First-principles data

rhombohedral Al3 Hf2 V1 [R$\bar{3}$m] was studied in DFT-r2SCAN, where its resistivity times mean free path along worst axis equals 78.6 ×10⁻¹⁶ Ω m².
tetragonal Ga1 Hf3 Mn2 [P4/mmm] was studied in DFT-r2SCAN, where its states at the Fermi level per eV per atom of its element (Hf 5d) equals 0.30, its states at the Fermi level per eV per atom of its element (Mn 3d) equals 0.72, its states at the Fermi level per eV per atom of its element (Ga 4s) equals 0.006 and its states at the Fermi level per eV per atom of its element (Ga 4p) equals 0.25.
Within DFT-r2SCAN, monoclinic Ca2 Mg1 O6 Ta1 [P2$_1$/c] is found to have a mean Bader basin volume (Ca) of 11.6 Å³, a mean Bader basin volume (Mg) of 4.5 Å³, a mean Bader basin volume (Ta) of 8.8 Å³ and a mean Bader basin volume (O) of 13.9 Å³.
monoclinic Cl2 Hf1 S2 [C2/m] was studied in r²SCAN+rVV10, where its hole density of states mass equals 8.3 m_e, its effective density of valence states at 300 K equals 6e+20 per cm³ and its distance to the next valence band equals 0.66 eV.
hexagonal B2 Ir3 Lu1 [P6/mmm] was studied in DFT-r2SCAN, where its resistivity times mean free path along worst axis equals 25.5 ×10⁻¹⁶ Ω m².
Within DFT-r2SCAN, monoclinic Hf7 P4 [C2/m] is found to have a shear modulus of 78.5 GPa, a Young's modulus of 202 GPa, a Poisson ratio of 0.29, a density of 11.6 g/cm³, a hydrostatic bulk modulus of 156 GPa and a universal anisotropy index of 0.98.
Within DFT-r2SCAN, Cr2GeC MAX phase [P63/mmc] is found to have a resistivity times mean free path along worst axis of 20.9 ×10⁻¹⁶ Ω m².
cubic As4 Se8 Si1 [F$\bar{4}$3m] was studied in r²SCAN+rVV10 and r²SCAN, where its largest shear thickness coupling k2 equals 3.0 %, its largest clamped film e31f equals 0.36 C/m² and its largest harvesting figure equals 0.5 GPa.
tetragonal As1 La2 Se1 [P4/mmm] was studied in DFT-r2SCAN, where its lowest optical phonon at the zone centre (negative if imaginary) equals 77.39 cm⁻¹.
tetragonal B2 Ir5 Sc2 V1 [P4/mbm] was studied in DFT-r2SCAN (remark: metallic, and in good metals electrons carry most of the heat), where its bulk over shear modulus equals 2.08, its longitudinal sound speed equals 5.46 km/s, its transverse sound speed equals 2.95 km/s, its mean sound speed equals 3.30 km/s, its Debye temperature equals 413 K and its minimum lattice thermal conductivity equals 1.1 W/(m K).
Within r²SCAN+U, triclinic Cu2 F8 Ga1 Sr1 [P$\bar{1}$] is found to have a nearest neighbours (Ga–F) of 1.88 Å, a nearest neighbours (Cu–F) of 1.95 Å and a nearest neighbours (Sr–F) of 2.38 Å.
tetragonal Fe5 Nb1 V4 [P4/mmm] was studied in DFT-r2SCAN, where its states at the Fermi level equals 0.77 per eV per atom.
NaFe2Br8 [P-1] was studied in r²SCAN+U+rVV10, where its formation energy equals -0.72 eV per atom.
MgPtAu2 [P4/mmm] was studied in DFT-r2SCAN, where its shear modulus equals 56.6 GPa, its Young's modulus equals 151 GPa, its Poisson ratio equals 0.34, its density equals 15.6 g/cm³, its hydrostatic bulk modulus equals 155 GPa and its universal anisotropy index equals 0.54.
Within r²SCAN+rVV10, monoclinic As1 N1 [Cm] is found to have a mean Bader basin volume (As) of 28.0 Å³ and a mean Bader basin volume (N) of 18.7 Å³.
tetragonal Al2 As1 Bi1 [I$\bar{4}$2d] was studied in r²SCAN and r²SCAN+rVV10 (remark: signs depend on the cell's orientation), where its Pockels coefficient (r41) equals 1.26 pm/V and its Pockels coefficient (r63) equals 1.13 pm/V.
Within r²SCAN with independent particles and HSE06's gap, where absorption reaches 1 per μm, monoclinic Cu2 Mg1 S1 Se3 Si1 [Cm] is found to have a photon energy at which absorption reaches 1 per μm of 2.35 eV.
Within r²SCAN+rVV10, the (10-12) surface of HoErWB6 [P6mm] is found to have a surface energy of 2.67 J/m².
Within r²SCAN+U, cubic O3 Tl1 U1 [Pm$\bar{3}$m] is found to have an electrons per atom (filled shells, Tl 6s) of 1.8, a band centre from the valence band top (filled shells, Tl 6s) of -3.25 eV, an electrons per atom (filled shells, Tl 6p) of 0.5, a band centre from the valence band top (filled shells, Tl 6p) of -3.18 eV, an electrons per atom (filled shells, U 6d) of 1.6 and a band centre from the valence band top (filled shells, U 6d) of -4.17 eV.
Within HSE06 with spin–orbit coupling, monoclinic Cu1 Hg1 In1 Te3 [Cm] is found to have a undoped carriers of each sign (300 K) of 1.8e+15 per cm³, a undoped carriers of each sign (600 K) of 1.7e+17 per cm³ and a undoped carriers of each sign (900 K) of 1.1e+18 per cm³.
Within the study of a defect in DD-RSH-CAM (with r²SCAN's lattice and size correction), an Al-for-Be substitution (Al$_{\mathrm{Be}}$) in hexagonal Be1 Li3 Na3 S4 [P6$_3$mc] is found to have a defect's donor level by DD-RSH-CAM, below the conduction-band bottom of 0.97 eV, a defect's acceptor level by DD-RSH-CAM, above the valence-band top of 4.75 eV and a defect's deepest level by DD-RSH-CAM, from the nearer band edge of 0.97 eV.
Within r²SCAN+rVV10, monoclinic C$_6$H$_6$O$_2$S [P2$_1$/c] is found to have an elastic constant (C11) of 20.1 GPa, an elastic constant (C12) of 13.9 GPa, an elastic constant (C13) of 8.6 GPa, an elastic constant (C22) of 18.2 GPa, an elastic constant (C23) of 7.1 GPa and an elastic constant (C33) of 29.9 GPa.
Sc3AuN [Pm-3m] was studied in DFT-r2SCAN, where its plasma frequency equals 2.43 eV, its rms Fermi velocity equals 1.56 ×10⁵ m/s, its resistivity times mean free path equals 18.2 ×10⁻¹⁶ Ω m² and its spin polarisation of current equals -24 %.
Ba4Zr3TiO12 [P4/mmm] was studied in DFT-HSE06, where its calculated band gap with spin-orbit coupling equals 3.32 eV.